With r²SCAN, we obtain for orthorhombic N<sub>2</sub>H<sub>9</sub>InP<sub>2</sub>O<sub>8</sub> in Fdd2 a N 2p PDOS per atom integrated over occupied states of 4.2, an occupied N 2p band centre relative to the VBM of -6.96 eV, a H 1s PDOS per atom integrated over occupied states of 0.4, an occupied H 1s band centre relative to the VBM of -7.16 eV, an In 5s PDOS per atom integrated over occupied states of 0.5 and an occupied In 5s band centre relative to the VBM of -6.38 eV. With r2SCAN+rVV10 with HSE06 band edges, we obtain for the Pt<sub>2</sub>Si(101)/CdF<sub>2</sub>(110) contact (remark: this method failed a lab check: a barrier's change between two metals on one substrate) a barrier height Φ<sub>Bn</sub> of 1.08 eV and a barrier height Φ<sub>Bp</sub> of 4.14 eV.